First-principles data

crystal & space group & case & functional & result \\
\hline
GaAl$_{2}$Sb$_{3}$ & #9 & point defect H$_\text{i}$, under the most favorable growth conditions for the defect & r²SCAN+rVV10 with HSE06 band edges & formation energy with Fermi level at valence band top (charge +1) 1.45 eV; formation energy with Fermi level at valence band top (charge -1) 2.38 eV \\
FeGeSi30 & P1 & - & r²SCAN & elastic constant (C44) 52.4 GPa; elastic constant (C55) 72.2 GPa; elastic constant (C66) 70.0 GPa; elastic constant (C14) -4.8 GPa; elastic constant (C15) -8.1 GPa; elastic constant (C16) -10.3 GPa \\